Simulation summary

With DFT (r2SCAN), we obtain for Ca<sub>8</sub>Ir<sub>2</sub>Ga (space group C2/m) a volume of the conventional unit cell (Z = 2) of 644.6 Å³.

With r²SCAN+rVV10, we obtain for Ga<sub>2</sub>Te<sub>5</sub> (space group Cmc2<sub>1</sub>) a unit cell volume of 907.7 Å³, a number of atoms in the cell of 28 and a volume per atom of 32.42 Å³.

With DFT (r2SCAN), we obtain for fluorite-type SnO<sub>2</sub> a volume of the conventional unit cell of 130.9 Å³ and a number of formula units Z of 4.

Calculations on ZrB (space group Pnma) with hybrid DFT (HSE06) yield a unit-cell volume of 107.6 Å³ and a number of formula units Z of 4.

With DFT-LDA, we obtain for Si-wadeite (K<sub>2</sub>Si<sub>4</sub>O<sub>9</sub>) a volume of the unit cell (Z = 2) of 348.9 Å³ and a volume per atom of 11.63 Å³.

Calculations on Ge<sub>3</sub>S<sub>2</sub>Se<sub>4</sub> (space group P-3m1) with r²SCAN+rVV10 yield a volume of the unit cell of 197.2 Å³, a number of formula units Z of 1 and a volume per atom of 21.91 Å³.

Calculations on MAX-phase Mn<sub>2</sub>GaC with hybrid DFT (HSE06) yield a conventional cell volume (8 atoms) of 96.23 Å³.

Calculations on La<sub>4</sub>Ir (space group I4<sub>1</sub>/amd) with DFT (r2SCAN) yield a cell volume (20 atoms) of 705.2 Å³.

With MACE-MPA-0 (machine-learned potential), we obtain for PtFe<sub>5</sub> (space group Cmmm) a unit cell volume (Z = 2) of 152.9 Å³ and a volume per atom of 12.74 Å³.

With r²SCAN+rVV10, we obtain for MgMnCl<sub>4</sub> (space group P2/m) a unit cell volume of 132.9 Å³ and a number of formula units Z of 1.

With DFT-LDA, we obtain for ordered Si<sub>0.5</sub>Ge<sub>0.125</sub>Sn<sub>0.375</sub> (space group Cm) a unit-cell volume (16 atoms) of 390.6 Å³.

With DFT (r2SCAN), we obtain for CrNiRh (space group Imm2) a unit cell volume of 74.46 Å³ and a number of formula units Z of 2.

Calculations on Mg<sub>4</sub>NiO<sub>5</sub> (space group I4/mmm) with r²SCAN+U yield a cell volume V (60 atoms) of 556.8 Å³.

Calculations on CdVO<sub>3</sub>Cl (space group Pnma) with r²SCAN+rVV10 yield a conventional cell volume (24 atoms) of 355.9 Å³.

With hybrid DFT (HSE06), we obtain for rhombohedral Lu<sub>6</sub>MoO<sub>12</sub> (space group R-3) a volume of the unit cell (hexagonal axes, Z = 3) of 730.7 Å³.

With DFT (r2SCAN), we obtain for YAuNi (space group Imma) a cell volume V of 215.6 Å³ and a number of formula units Z of 4.

Calculations on Tl<sub>2</sub>AgAuTe<sub>4</sub> (space group I-4) with DFT (r2SCAN) yield a unit cell volume (Z = 2) of 559.8 Å³.

Calculations on Y<sub>3</sub>CuAg<sub>2</sub>Mg<sub>3</sub> (space group Amm2) with PET-OMAD-S (machine-learned potential) yield a volume of the conventional unit cell (Z = 2) of 395.0 Å³.

With HSE06+D3, we obtain for In<sub>5</sub>Ga<sub>3</sub>Te<sub>4</sub>Se<sub>4</sub> (space group P3m1) a unit cell volume of 493.7 Å³ and a number of formula units Z of 1.

With r²SCAN+rVV10, we obtain for CoMoBr<sub>3</sub>Cl<sub>2</sub> (space group P-1) a unit cell volume of 355.0 Å³ and a number of atoms in the cell of 14.

Calculations on In<sub>3</sub>Ga<sub>2</sub>B<sub>2</sub>N<sub>7</sub> (space group R3m) with PET-OMAD-S (machine-learned potential) yield a unit cell volume (hexagonal axes) of 484.4 Å³ and a number of formula units Z of 3.

With DFT (r2SCAN), we obtain for W7Ge (space group Pm-3) a cell volume V of 126.5 Å³ and a number of atoms in the cell of 8.

Calculations on Gd<sub>6</sub>MoO<sub>12</sub> (space group R-3) with DFT (r2SCAN) yield a unit cell volume (hexagonal axes) of 801.4 Å³ and a number of formula units Z of 3.

Calculations on CrFeCoGe (space group F-43m) with optB86b-vdW (remark: doubtful) yield a unit cell volume of 187.2 Å³ and a number of formula units Z of 4.

Calculations on HgCdSO<sub>3</sub>F<sub>4</sub> (space group P2<sub>1</sub>) with HSE06+D3 yield a unit cell volume (40 atoms) of 535.2 Å³ and a volume per atom of 13.38 Å³.

Calculations on RuSe<sub>2</sub> (space group Pnnm) with PET-OMAD-S (machine-learned potential) yield a volume of the unit cell (Z = 2) of 107.5 Å³.

With PET-OMAD-S (machine-learned potential), we obtain for HgS (space group P3<sub>1</sub>21) a unit cell volume (Z = 3) of 122.3 Å³ and a volume per atom of 20.39 Å³.

With DFT (r2SCAN), we obtain for PaRhGe (space group Pnma) a cell volume V of 228.1 Å³ and a number of atoms in the cell of 12.

With DFT (r2SCAN), we obtain for hexagonal CsNiF<sub>3</sub> a unit cell volume of 175.0 Å³ and a number of formula units Z of 2.

Calculations on Ga2InNSb2 (space group Cm) with hybrid DFT (HSE06) yield a conventional cell volume (12 atoms) of 280.8 Å³.

With DFT (r2SCAN), we obtain for UMnB<sub>4</sub> (space group Cmmm) a volume of the unit cell (Z = 4) of 232.3 Å³ and a volume per atom of 9.680 Å³.

With PET-OMAD-S (machine-learned potential), we obtain for Mg<sub>2</sub>ZnSi<sub>2</sub> (space group P2/c) a cell volume (10 atoms) of 185.3 Å³ and a volume per atom of 18.53 Å³.